First-principles data

Q: What does DFT (r2SCAN) give for orthorhombic CuIrLa2Sn4 [Amm2]?
A: The unscreened plasma frequency is 3.25 eV, the vF,rms is 5.18 ×10⁵ m/s, the interconnect figure of merit ρλ is 26.1 ×10⁻¹⁶ Ω m², the lowest plasma frequency ωp is 2.13 eV, the highest plasma frequency ωp in any direction is 3.97 eV and the product of resistivity and electron mean free path along the most favourable axis is 18.6 ×10⁻¹⁶ Ω m².